Simulation summary

At the r²SCAN level, M′-type SmTaO4 shows a conventional cell volume of 154.0 Å³ and a number of atoms in the cell of 12.
At the GGA-PBE level, NdMn2Ge9 (C2/c) shows a conventional cell volume (48 atoms) of 937.4 Å³.